Computed values

* TbFe2SiC (Cmcm): r2SCAN (remark: 4f moments left out) highest magnetic moment on any atom 1.86 Bohr magnetons, μ_0M 0.00 T, modulus of the electron spin polarization P(E_F) 0.00 %, lowest energy among non-FM spin configurations, referenced to FM -120 meV per magnetic atom